First-principles data

r2SCAN run on KFe2Se3 in Cmcm, at 300 K finished: median speed of the phonons responsible for heat conduction along the easiest heat-flow direction = 1.1 km s⁻¹, median lifetime of heat-carrying phonons along the direction of highest thermal conductivity = 1.9 ps
r2SCAN+rVV10 run on PtSeS in P2₁/m, at 600 K finished: median heat-carrier speed in the least thermally conductive direction = 0.64 km s⁻¹, median lifetime of phonons carrying heat along the worst-conducting direction = 22 ps
r2SCAN+rVV10 run on CsYbS₂ in P6₃/mmc, at 300 K finished: median heat-carrier speed in the least thermally conductive direction = 1.4 km s⁻¹, median lifetime of phonons carrying heat along the worst-conducting direction = 20 ps
r2SCAN+rVV10 run on Sr₂Ca₂Sb₂O in I4/mmm, at 600 K finished: median heat-carrier speed in the least thermally conductive direction = 1.7 km s⁻¹, median lifetime of phonons carrying heat along the worst-conducting direction = 8.0 ps
r2SCAN run on ZnTeO₄ in C2/c, at 300 K finished: median speed of the phonons responsible for heat conduction along the easiest heat-flow direction = 2.7 km s⁻¹, median lifetime of heat-carrying phonons along the direction of highest thermal conductivity = 7.1 ps
r2SCAN run on SrCuCrS3 in Cmcm, at 300 K finished: median heat-carrier speed in the least thermally conductive direction = 2.0 km s⁻¹, median lifetime of phonons carrying heat along the worst-conducting direction = 7.5 ps
r2SCAN+rVV10 run on MnHfSe₄ in P2/m, at 600 K finished: median heat-carrier speed in the least thermally conductive direction = 1.2 km s⁻¹, median lifetime of phonons carrying heat along the worst-conducting direction = 30 ps
r2SCAN+rVV10 run on HfZr2Se6 in P-3m1, at 600 K finished: median speed of the phonons responsible for heat conduction along the easiest heat-flow direction = 2.1 km s⁻¹, median lifetime of heat-carrying phonons along the direction of highest thermal conductivity = 7.4 ps
r2SCAN run on C54 TiGe₂ in Fddd, at 600 K finished: median speed of the phonons responsible for heat conduction along the easiest heat-flow direction = 2.2 km s⁻¹, median lifetime of heat-carrying phonons along the direction of highest thermal conductivity = 3.8 ps
r2SCAN+rVV10 run on Ba₂ZnSbP in P2₁/m, at 300 K finished: median speed of the phonons responsible for heat conduction along the easiest heat-flow direction = 1.3 km s⁻¹, median lifetime of heat-carrying phonons along the direction of highest thermal conductivity = 9.4 ps
r2SCAN+rVV10 run on HgIn4P4S in R3m, at 600 K finished: median heat-carrier speed in the least thermally conductive direction = 1.7 km s⁻¹, median lifetime of phonons carrying heat along the worst-conducting direction = 6.3 ps
r2SCAN run on Ba₂YInO₅ in Cmc2₁, at 600 K finished: median speed of the phonons responsible for heat conduction along the easiest heat-flow direction = 1.7 km s⁻¹, median lifetime of heat-carrying phonons along the direction of highest thermal conductivity = 1.9 ps
r2SCAN+rVV10 run on Ba₂Ca₂Sb₂O in I4/mmm, at 300 K finished: median speed of the phonons responsible for heat conduction along the easiest heat-flow direction = 1.8 km s⁻¹, median lifetime of heat-carrying phonons along the direction of highest thermal conductivity = 12 ps
r2SCAN run on γ′-V₂O₅, at 300 K finished: median heat-carrier speed in the least thermally conductive direction = 1.4 km s⁻¹, median lifetime of phonons carrying heat along the worst-conducting direction = 1.8 ps
r2SCAN run on Na2SrP4O12 in P4/nbm, at 300 K finished: median group speed of heat-conducting phonon modes = 2.8 km s⁻¹
r2SCAN run on MgPdTeO₆ in P3̄1c, at 600 K finished: median heat-carrier speed in the least thermally conductive direction = 2.1 km s⁻¹, median lifetime of phonons carrying heat along the worst-conducting direction = 6.0 ps
r2SCAN run on α-NaVO₃, at 300 K finished: median speed of the phonons responsible for heat conduction along the easiest heat-flow direction = 2.7 km s⁻¹
r2SCAN run on In₆S₇ in P2₁/m, at 300 K finished: median heat-carrier speed in the least thermally conductive direction = 1.3 km s⁻¹, median lifetime of phonons carrying heat along the worst-conducting direction = 13 ps
r2SCAN+rVV10 run on CsMgSb in P4/nmm, at 300 K finished: median speed of the phonons responsible for heat conduction along the easiest heat-flow direction = 1.3 km s⁻¹, median lifetime of heat-carrying phonons along the direction of highest thermal conductivity = 14 ps
r2SCAN run on RbLiZn₂O₃ in P4₂/mnm, at 300 K finished: median heat-carrier speed in the least thermally conductive direction = 1.8 km s⁻¹, median lifetime of phonons carrying heat along the worst-conducting direction = 21 ps
r2SCAN run on AuO in C2/c, at 600 K finished: median speed of the phonons responsible for heat conduction along the easiest heat-flow direction = 1.5 km s⁻¹, median lifetime of heat-carrying phonons along the direction of highest thermal conductivity = 9.8 ps
r2SCAN+rVV10 run on 1T-SnSe₂ in P3̄m1, at 600 K finished: median heat-carrier speed in the least thermally conductive direction = 1.3 km s⁻¹, median lifetime of phonons carrying heat along the worst-conducting direction = 37 ps
r2SCAN run on SiO₂ in I4̄2d, at 300 K finished: median group speed of heat-conducting phonon modes = 5.6 km s⁻¹
r2SCAN+rVV10 run on CoFeS₂ in Aem2, at 300 K finished: median speed of the phonons responsible for heat conduction along the easiest heat-flow direction = 2.2 km s⁻¹, median lifetime of heat-carrying phonons along the direction of highest thermal conductivity = 22 ps
r2SCAN run on BaMg₂(PO₄)₂ in R3̄, at 300 K finished: median heat-carrier speed in the least thermally conductive direction = 2.0 km s⁻¹, median lifetime of phonons carrying heat along the worst-conducting direction = 12 ps
r2SCAN run on DyBi₂O₄I in P4/mmm, at 300 K finished: median heat-carrier speed in the least thermally conductive direction = 1.5 km s⁻¹, median lifetime of phonons carrying heat along the worst-conducting direction = 42 ps
r2SCAN run on KV5Se8 in Cm, at 600 K finished: median speed of the phonons responsible for heat conduction along the easiest heat-flow direction = 1.7 km s⁻¹, median lifetime of heat-carrying phonons along the direction of highest thermal conductivity = 3.4 ps
r2SCAN+U run on BaNd₂NiO₅ in Immm, at 300 K finished: median heat-carrier speed in the least thermally conductive direction = 1.7 km s⁻¹, median lifetime of phonons carrying heat along the worst-conducting direction = 2.1 ps
r2SCAN run on Ga₂P₃O₉F₃ in P6₃/m, at 300 K finished: median group speed of heat-conducting phonon modes = 2.7 km s⁻¹
r2SCAN run on CuAs₂O₆ in C2/m, at 600 K finished: median speed of the phonons responsible for heat conduction along the easiest heat-flow direction = 3.2 km s⁻¹, median lifetime of heat-carrying phonons along the direction of highest thermal conductivity = 3.9 ps
r2SCAN+rVV10 run on FeTa2S6 in Cm, at 600 K finished: median heat-carrier speed in the least thermally conductive direction = 1.5 km s⁻¹, median lifetime of phonons carrying heat along the worst-conducting direction = 54 ps
r2SCAN+rVV10 run on PbZrO₃ in R3̄, at 300 K finished: median speed of the phonons responsible for heat conduction along the easiest heat-flow direction = 1.8 km s⁻¹, median lifetime of heat-carrying phonons along the direction of highest thermal conductivity = 16 ps